DFT (r2SCAN) predicts that Nb₂Os₃Sn₂ in R3m, rhombohedral (uniaxially strained by -2% along [0001]) has a median optical transition energy E_med of 2.896 eV, an E_strained − E_unstrained of 6.650 meV atom⁻¹ and an axial stress under uniaxial loading (tensile positive) of -5.987 GPa.